DFT results

compound & symmetry & system & method & result \\
\hline
ZnNbPt$_2$ & P4/mmm, #123 & - & DFT-HSE06 & mean density of states in a window of roughly ±0.2 eV centred on E$_F$ 0.254 states/eV per atom; Voigt–Reuss–Hill shear modulus 102.1 GPa; Young's modulus (Voigt–Reuss–Hill average) 264.1 GPa; second-order elastic constant C$_{11}$ 391.9 GPa; second-order elastic constant C$_{12}$ 96.86 GPa; second-order elastic constant C$_{13}$ 163.9 GPa \\
SrNiAuCd & R3m, #160 & constrained to the SrNiAuZn lattice & DFT-r2SCAN & mean density of states in a window of roughly ±0.2 eV centred on E$_F$ 0.371 states/eV per atom; mean Fermi speed 5.834 10⁵ m/s \\
Ba$_2$CuO$_3$ & Immm, #71 & (100) surface, 9.4 Å slab & DFT-HSE06 & mean density of states in a window of roughly ±0.2 eV centred on E$_F$ 0.211 states/eV per atom \\
half-Heusler TiNiSb & - & - & DFT-PBEsol & mean density of states in a window of roughly ±0.2 eV centred on E$_F$ 1.204 states/eV per atom; mean Fermi speed 2.330 10⁵ m/s \\